Simulation summary

* SrRu4P12 (Im-3): r²SCAN bulk modulus 166 GPa
* cubic Mn1 Pb1 Rh2 (Fm-3m, No. 225): r²SCAN bulk modulus 168 GPa
* tetragonal La1 Sb1 Y1 (P4/nmm, No. 129): r2SCAN+rVV10 bulk modulus 61 GPa
* Ba5Ge3 (P4/ncc): r²SCAN bulk modulus 25 GPa